Simulation summary

[r2SCAN + spin-orbit coupling] MgHf2CoIr2Al2 in P-4m2: orbital moments (spins along c, Co) = 0.048 μB
[r2SCAN + spin-orbit coupling] HfMnCu4 in F-43m: orbital moments (spins along a, Hf) = -0.020 μB, orbital moments (spins along a, Mn) = -0.018 μB, orbital moments (spins along a, Cu) = 0.006 μB